PBE run on Sr2FeH6 (Fm-3m), (111) surface plane, 8.6 Å film (remark: doubtful) finished: distance between the film's outermost nuclei = 6.285 Å, shortest distance between two atoms = 1.624 Å